{"compound": "CrB-type VB", "space_group": "Cmcm, No. 63", "method": "PBEsol+DMFT", "Sommerfeld coefficient γ [mJ/(mol K²)]": 1.822}
{"compound": "Ca2Au6Ge3 (calcium gold germanide)", "space_group": "P-62m, No. 189", "method": "DFT-r2SCAN", "energy above the ground-state hull [meV/atom]": 26, "cohesion energy [eV atom⁻¹]": 3.75, "density of states at the Fermi level [per eV per atom]": 0.40, "band-structure Sommerfeld coefficient γ_band [mJ/(mol K²)]": 10.2, "calculated density [g/cm³]": 10.79, "ΔHf (incl. SOC) [eV atom⁻¹]": -0.457}
{"compound": "Mg-V-Rh compound MgV2Rh3", "space_group": "P4/mmm, No. 123", "method": "DFT-r2SCAN", "energy above the ground-state hull [meV/atom]": 38, "cohesion energy [eV atom⁻¹]": 5.02, "density of states at the Fermi level [per eV per atom]": 0.66, "band-structure Sommerfeld coefficient γ_band [mJ/(mol K²)]": 9.42, "calculated density [g/cm³]": 8.55}
{"compound": "Ca2Pt3GaSi4 (calcium platinum gallium silicide)", "space_group": "P-4m2, No. 115", "method": "DFT-r2SCAN", "energy above the ground-state hull [meV/atom]": 6, "cohesion energy [eV atom⁻¹]": 5.15, "density of states at the Fermi level [per eV per atom]": 0.35, "band-structure Sommerfeld coefficient γ_band [mJ/(mol K²)]": 8.3, "calculated density [g/cm³]": 8.04, "ΔHf (incl. SOC) [eV atom⁻¹]": -0.864}
{"compound": "Pb2PdCl6 (lead palladium chloride)", "space_group": "P2_1/c, No. 14", "method": "r2SCAN+rVV10", "S_vib at 50 K [J/(mol K)]": 69.3, "S_vib at 100 K [J/(mol K)]": 158.4, "S_vib at 200 K [J/(mol K)]": 285.3, "S_vib at 298 K [J/(mol K)]": 368.1, "S_vib at 600 K [J/(mol K)]": 521.1, "S_vib at 1000 K [J/(mol K)]": 634.5}
{"compound": "Ti2B3 (titanium boride)", "space_group": "Cmcm, No. 63", "method": "DFT-r2SCAN", "isochoric molar heat capacity at 50 K [J/(mol K)]": 1.5, "isochoric molar heat capacity at 100 K [J/(mol K)]": 15.5, "isochoric molar heat capacity at 200 K [J/(mol K)]": 52.5, "isochoric molar heat capacity at 298 K [J/(mol K)]": 78.5, "isochoric molar heat capacity at 600 K [J/(mol K)]": 109.0, "isochoric molar heat capacity at 1000 K [J/(mol K)]": 118.5}
{"compound": "Y4IrGe8 (yttrium iridium germanide)", "space_group": "Pmm2, No. 25", "method": "DFT-r2SCAN", "energy above the ground-state hull [meV/atom]": 76, "cohesion energy [eV atom⁻¹]": 4.88, "density of states at the Fermi level [per eV per atom]": 0.35, "band-structure Sommerfeld coefficient γ_band [mJ/(mol K²)]": 10.8, "calculated density [g/cm³]": 6.92, "ΔHf (incl. SOC) [eV atom⁻¹]": -0.675}
{"compound": "D022 TiAl3", "method": "PET-OMAD-S (machine-learned potential)", "lowest Γ-point phonon frequency excluding acoustic modes (imaginary reported as negative) [cm⁻¹]": 200.6, "orientation-averaged linear thermal expansion coefficient αL(300 K) [10⁻⁶/K]": 13.37, "α⊥c(300 K) [10⁻⁶/K]": 12.30, "linear expansion coefficient α∥c at 300 K [10⁻⁶/K]": 15.51, "Gruneisen gamma at 300 K": 1.714, "heat capacity Cp at 300 K [J/(mol K)]": 90.00, "experiment": "linear thermal expansion coefficient = 10.65 10⁻⁶/K (293 to 1143 K), linear thermal expansion coefficient = 14 10⁻⁶/K, heat capacity = 98.38 J/(mol K) (298 K)"}
{"compound": "Ba2Pd4CuGe3 (barium palladium copper germanide)", "space_group": "P-4m2, No. 115", "method": "DFT-r2SCAN", "energy above the ground-state hull [meV/atom]": 73, "cohesion energy [eV atom⁻¹]": 4.19, "density of states at the Fermi level [per eV per atom]": 0.49, "band-structure Sommerfeld coefficient γ_band [mJ/(mol K²)]": 11.6, "calculated density [g/cm³]": 7.86}
{"compound": "TiMn2Al", "space_group": "Fm-3m", "method": "PBEsol+DMFT", "Sommerfeld coefficient γ [mJ/(mol K²)]": 53.52}
{"compound": "Li2PuPd2P2", "space_group": "R-3m", "method": "DFT-r2SCAN", "energy above the ground-state hull [meV/atom]": 0.0, "cohesion energy [eV atom⁻¹]": 4.01, "density of states at the Fermi level [per eV per atom]": 0.61, "band-structure Sommerfeld coefficient γ_band [mJ/(mol K²)]": 10.01, "calculated density [g/cm³]": 7.91, "ΔHf (incl. SOC) [eV atom⁻¹]": -0.957}
{"compound": "BaSrIn", "space_group": "Pnma", "method": "DFT-r2SCAN", "energy above the ground-state hull [meV/atom]": 21, "cohesion energy [eV atom⁻¹]": 2.49, "density of states at the Fermi level [per eV per atom]": 1.29, "band-structure Sommerfeld coefficient γ_band [mJ/(mol K²)]": 9.09, "calculated density [g/cm³]": 4.47}